{"compound": "monoclinic SrCa2(TeO3)3", "space_group": "P21", "method": "r²SCAN", "second-order elastic constant C11 [GPa]": 29.2, "second-order elastic constant C12 [GPa]": 16.4, "second-order elastic constant C13 [GPa]": 16.2, "second-order elastic constant C22 [GPa]": 95.6, "second-order elastic constant C23 [GPa]": 18.9, "second-order elastic constant C33 [GPa]": 70.3}